Calculated properties

| Compound | Space group | Functional | Result |
|---|---|---|---|
| SiB2O5 | R32 | r²SCAN | high-frequency relative permittivity 2.05 |
| triclinic LiHgB3O6 | P-1 | HSE06 | high-frequency relative permittivity 2.40; lowest zone-centre optical mode frequency 37 1/cm; top of the phonon spectrum at Γ with the LO–TO correction applied 1593 1/cm |
| NaCdPO4 | Pnma | r²SCAN | high-frequency relative permittivity 2.78 |
| orthorhombic BiSeI (bismuth selenide iodide) | Pnma | r²SCAN | high-frequency relative permittivity 9.26 |
| trigonal K2PdC2 | P-3m1 | r²SCAN | high-frequency relative permittivity 4.94; lowest zone-centre optical mode frequency 55 1/cm; top of the phonon spectrum at Γ with the LO–TO correction applied 1868 1/cm; dielectric factor 1/ε∞ − 1/ε0 in the Fröhlich coupling 0.1017 |
| rhombohedral Sn2TeI2 | R-3m | r²SCAN | high-frequency relative permittivity 11.49 |
| Ag3TaTe4 | P-43m | r²SCAN | high-frequency relative permittivity 6.73 |
| tetragonal LuGaF6 | P4_2/mcm | r²SCAN | high-frequency relative permittivity 2.44; lowest zone-centre optical mode frequency 15 1/cm; top of the phonon spectrum at Γ with the LO–TO correction applied 638 1/cm |
| orthorhombic CaCo2PtO6 | Cmcm | r²SCAN | high-frequency relative permittivity 5.51; lowest zone-centre optical mode frequency 42 1/cm; top of the phonon spectrum at Γ with the LO–TO correction applied 687 1/cm |
| Sr2HgMoO6 | C2/m | r²SCAN | high-frequency relative permittivity 5.57; lowest zone-centre optical mode frequency -40 1/cm; top of the phonon spectrum at Γ with the LO–TO correction applied 771 1/cm |
| beta-BaZr(PO4)2 | - | r²SCAN | high-frequency relative permittivity 2.94 |
| SrRe2O8 | P4/nbm | r²SCAN | high-frequency relative permittivity 2.37; lowest zone-centre optical mode frequency -63 1/cm; top of the phonon spectrum at Γ with the LO–TO correction applied 1030 1/cm |
| filled beta-cristobalite-type CsTaN2 | - | r²SCAN | high-frequency relative permittivity 5.71; lowest zone-centre optical mode frequency -90 1/cm; top of the phonon spectrum at Γ with the LO–TO correction applied 1123 1/cm |
| baddeleyite-type NbON | P21/c | r²SCAN | high-frequency relative permittivity 9.40; lowest zone-centre optical mode frequency 152 1/cm; top of the phonon spectrum at Γ with the LO–TO correction applied 809 1/cm; lowest polar phonon frequency 213 1/cm; static birefringence Δn(0) 1.60 |
| orthorhombic CsMoO2F3 | Imma | HSE06 | high-frequency relative permittivity 2.32; lowest zone-centre optical mode frequency -24 1/cm; top of the phonon spectrum at Γ with the LO–TO correction applied 1055 1/cm |
| cubic K3AlF6 (tripotassium hexafluoroaluminate) | Fm-3m | r²SCAN | high-frequency relative permittivity 1.92 |